## WZrSiN (R3m, no. 160)
WC results
cell volume (hexagonal axes, Z = 3): 169.5 Å³

## post-perovskite magnesium metagermanate
DFT (r2SCAN) results
unit cell volume: 181.8 Å³
number of atoms in the cell: 20

## eta-Sn4Au (Ccce, no. 68)
DFT (r2SCAN) results
cell volume V: 509.7 Å³
number of atoms in the cell: 20

## orthorhombic ammonia borane (amminetrihydridoboron)
DFT (PBE) results
cell volume V: 146.2 Å³
number of formula units Z: 2